DFT results

V3Ga4 (P4/nmm) by r2SCAN -> unit cell volume 416.4 Å³, number of formula units Z 4, volume per atom 14.87 Å³
TiCoSi (Pnma) by PBEsol -> unit cell volume 151.6 Å³, number of atoms in the cell 12
spinel magnesium indium sulfide by PET-MAD-S 1.6 (machine-learned potential) -> unit cell volume 1258 Å³, number of formula units Z 8
L12-ordered Fe3Pt by PBE -> unit cell volume 51.99 Å³, number of atoms in the cell 4
BiF2Cl (Cmcm) by PET-MAD-S 1.6 (machine-learned potential) -> unit cell volume 276.9 Å³, number of atoms in the cell 16
B7N5P2 (I-4m2) by PBEsol -> conventional cell volume (28 atoms) 205.2 Å³, volume per atom 7.328 Å³
Gd3MgAu4 (Im-3m) by r2SCAN+rVV10 -> conventional cell volume 352.8 Å³, number of formula units Z 2
Zr6Ni7Sn6 (P3m1) by r2SCAN -> cell volume 347.9 Å³, number of atoms in the cell 19, volume per atom 18.31 Å³
Cs4RhO5 (I4) by r2SCAN -> cell volume 459.2 Å³, number of formula units Z 2, volume per atom 22.96 Å³
Sn4S2Se5Te (P3m1) by r2SCAN+rVV10 -> volume of the conventional unit cell 314.9 Å³, number of formula units Z 1
LuHfN2 (R-3m) by r2SCAN -> cell volume (hexagonal axes) 147.4 Å³, number of formula units Z 3
Sc3GeS2 (Immm) by r2SCAN -> unit cell volume (Z = 2) 226.1 Å³